Calculated properties

formula & space group & theory & result \\
\hline
ReLi5N4 & #59 & DFT-r2SCAN & conventional cell volume 215.8 Å³; number of formula units Z 2; volume per atom 10.79 Å³ \\
C10H10N2O2S & #9 & r2SCAN+rVV10 & unit cell volume 996.0 Å³; number of formula units Z 4 \\
SnHfMg4O8 & #216 & BLYP & unit cell volume (Z = 4) 670.3 Å³ \\
AlNi2Ti2P & #160 & PET-OMat-S (machine-learned potential) & unit cell volume (hexagonal axes, 18 atoms) 264.5 Å³; volume per atom 14.69 Å³ \\
LaSeS & #8 & MACE-MPA-0+D3(BJ) (machine-learned potential) & unit-cell volume (12 atoms) 321.2 Å³ \\
Ba23Sr6BeO30 & P1 & PBE0 & unit cell volume 1206 Å³; number of formula units Z 1 \\
wurtzite-stannite ZnAg2GeS4 & - & r2SCAN+rVV10 & cell volume 338.1 Å³; number of formula units Z 2 \\
SnMg2SiN4 & #121 & PET-OMAD-S (machine-learned potential) & volume of the conventional unit cell 194.3 Å³; number of atoms in the cell 16 \\
WTa3In3KO12 & #166 & DFT-r2SCAN & unit cell volume (hexagonal axes) 883.2 Å³; number of formula units Z 3 \\
alpha-silver difluoride & - & PBE+D3(BJ) & volume of the conventional unit cell 171.7 Å³; number of atoms in the cell 12 \\
bismuth & #229 & DFT-PBE & cell volume V (2 atoms) 63.07 Å³ \\
AlIn4P2Sb3 & #160 & DFT-PBEsol & unit cell volume (hexagonal axes, 30 atoms) 890.1 Å³ \\
lithium hexafluoroantimonate(V) & #225 & r2SCAN+rVV10 & unit cell volume 466.2 Å³; number of formula units Z 4 \\
Zn2ZrTiN4 & Pc & DFT-HSE06 & volume of the conventional unit cell 387.8 Å³; number of formula units Z 4; volume per atom 12.12 Å³ \\
GaZrBr5 & C2/c & r2SCAN+rVV10 & unit cell volume (Z = 4) 1025 Å³; volume per atom 36.61 Å³ \\
GaZn2LaMg & #119 & TM & unit cell volume 201.9 Å³; number of formula units Z 2 \\
Ag2ZnIn & P4/mmm & DFT-r2SCAN & volume of the unit cell 71.32 Å³; number of atoms in the cell 4; volume per atom 17.83 Å³ \\
InAgPd2Sc4 & #166 & DFT-r2SCAN & unit cell volume (hexagonal axes, 24 atoms) 468.9 Å³ \\
AgIrY2 & #123 & DFT-r2SCAN & volume of the unit cell 87.56 Å³; number of formula units Z 1 \\
Rh2AsSb & #14 & DFT-PBEsol & cell volume 268.5 Å³; number of atoms in the cell 16 \\
LiCoSiO4 & C2 & r2SCAN+U & unit-cell volume (14 atoms) 167.2 Å³; volume per atom 11.94 Å³ \\
Sc6Sb5Te & #12 & r2SCAN+rVV10 & cell volume (24 atoms) 603.1 Å³ \\
AuAgBa2As2 & #187 & r2SCAN+SOC & volume of the unit cell 165.6 Å³; number of formula units Z 1 \\
Rb2Au2SeTe & Amm2 & DFT-PBEsol & unit cell volume 416.4 Å³; number of atoms in the cell 12; volume per atom 34.70 Å³ \\
vacancy-ordered double perovskite PdCs2I6 & - & MACE-MPA-0 (machine-learned potential) & cell volume (Z = 4) 1606 Å³ \\
NaAgPb2F6 & R3 & DFT-r2SCAN & cell volume V (hexagonal axes) 478.8 Å³; number of formula units Z 3 \\
WTa3As4 & #6 & MACE-MPA-0 (machine-learned potential) & volume of the unit cell 137.8 Å³; number of atoms in the cell 8; volume per atom 17.22 Å³ \\
Ti3P2SI & P3m1 & r2SCAN+D4 & cell volume V 132.4 Å³; number of formula units Z 1 \\
C3BiH9 & #2 & r2SCAN+rVV10 & cell volume 269.6 Å³; number of atoms in the cell 26 \\
PON & Cc & DFT-r2SCAN & unit cell volume (Z = 4) 150.6 Å³; volume per atom 12.55 Å³ \\
PtNi & #166 & DFT-PBEsol & cell volume V (hexagonal axes) 78.01 Å³; number of atoms in the cell 6 \\
MoV9 & #12 & PET-MAD-S 1.6 (machine-learned potential) & unit-cell volume (20 atoms) 274.1 Å³; volume per atom 13.71 Å³ \\